| formula | space group | theory | result |
|---|---|---|---|
| orthorhombic HfTi₂Fe₃Ir₃Ga₃ | Imm2, no. 44 | GGA-PBEsol | volume of the unit cell 323.0 Å³; number of formula units Z 2 |
| tetragonal Pt₈Ni₂ZnHg | I4/mmm, no. 139 | SevenNet-0 (machine-learned potential) | unit-cell volume 367.9 Å³; number of formula units Z 2; volume per atom 15.33 Å³ |
| rhombohedral In₂PbMnCl₆ | R3̄, no. 148 | GGA-PBEsol | volume of the conventional unit cell (hexagonal axes) 837.7 Å³; number of formula units Z 3 |
| rhombohedral Lu₃O₂NSe | R3m, no. 160 | r²SCAN | unit-cell volume (hexagonal axes) 326.1 Å³; number of formula units Z 3 |